Simulation summary

Formula  Symmetry  System  Theory  Remark  Volume change [%]
orthorhombic Sc2Ba2O5  Pbam, no. 55  at 8 GPa  HSE06  -  -6.354
rhombohedral BiEr2Te  R-3m, no. 166  at 4.5 GPa  PBEsol  -  -8.174
rhombohedral Au6Nb2Ta  R-3m, no. 166  at 2 GPa  r2SCAN  -  -0.970
rhombohedral Al2GaInN4  R-3m, no. 166  at 10 GPa  r2SCAN  -  -3.735
tetragonal CO2  P42/mnm, no. 136  at 4 GPa  r2SCAN+rVV10  doubtful  -17.44
trigonal Zr3S4Te2  P-3m1, no. 164  at 6 GPa  r2SCAN+rVV10  -  -11.86
In3Al3Sb2As4  P3m1  at 1 GPa  HSE06  -  -1.605